DFT results

Within HSE06+SOC, HgCd2SeS2 [Cmc21] is found to have an intrinsic σ/τ along the a axis at 900 K of 0.0014 ×10¹⁸ per Ω m s, an intrinsic σ/τ along b at 900 K of 0.0013 ×10¹⁸ per Ω m s and an undoped electrical conductivity over relaxation time along the c axis at 900 K of 0.0014 ×10¹⁸ per Ω m s.
Within r2SCAN+SOC, Sr2CaBN3 [P4/mmm] is found to have an intrinsic σ/τ along the a axis at 900 K of 0.0039 ×10¹⁸ per Ω m s and an undoped electrical conductivity over relaxation time along the c axis at 900 K of 0.0048 ×10¹⁸ per Ω m s.
Pb6Se5 [C2/m] was studied in HSE06+SOC, where its electrical conductivity per relaxation time σ/τ of the undoped material at room temperature equals 42 ×10¹⁸ per Ω m s, its electrical conductivity per relaxation time σ/τ of the undoped material at 600 K equals 50 ×10¹⁸ per Ω m s and its electrical conductivity per relaxation time σ/τ of the undoped material at 900 K equals 60 ×10¹⁸ per Ω m s.
Within r2SCAN+SOC, BiCuSF2 [Cmcm] is found to have an intrinsic σ/τ along the a axis at 900 K of 0.00057 ×10¹⁸ per Ω m s, an intrinsic σ/τ along b at 900 K of 0.00058 ×10¹⁸ per Ω m s and an undoped electrical conductivity over relaxation time along the c axis at 900 K of 0.00025 ×10¹⁸ per Ω m s.
Cu2MgSiSe4 [Pmn21] was studied in r2SCAN+SOC, where its intrinsic σ/τ along the a axis at 900 K equals 0.0018 ×10¹⁸ per Ω m s, its intrinsic σ/τ along b at 900 K equals 0.0012 ×10¹⁸ per Ω m s and its undoped electrical conductivity over relaxation time along the c axis at 900 K equals 0.0015 ×10¹⁸ per Ω m s.
Within HSE06+SOC, CaPdTe [P63/mmc] is found to have an electrical conductivity per relaxation time σ/τ of the undoped material at room temperature of 0.036 ×10¹⁸ per Ω m s, an electrical conductivity per relaxation time σ/τ of the undoped material at 600 K of 0.37 ×10¹⁸ per Ω m s and an electrical conductivity per relaxation time σ/τ of the undoped material at 900 K of 1.2 ×10¹⁸ per Ω m s.
Ba2Sb2O2Se3 [C2/m] was studied in HSE06+SOC, where its electrical conductivity per relaxation time σ/τ of the undoped material at 900 K equals 0.0026 ×10¹⁸ per Ω m s.
Ag2HgSiTe3Se [Cm] was studied in HSE06+SOC, where its σ/τ (undoped, best-conducting axis, 600 K) equals 0.0015 ×10¹⁸ per Ω m s, its σ/τ (undoped, best-conducting axis, 900 K) equals 0.048 ×10¹⁸ per Ω m s, its undoped σ/τ along the second-best conducting axis at 600 K equals 0.00073 ×10¹⁸ per Ω m s, its undoped σ/τ along the second-best conducting axis at 900 K equals 0.022 ×10¹⁸ per Ω m s, its lowest principal conductivity over scattering time at 600 K without doping equals 0.00054 ×10¹⁸ per Ω m s and its lowest principal conductivity over scattering time at 900 K without doping equals 0.018 ×10¹⁸ per Ω m s.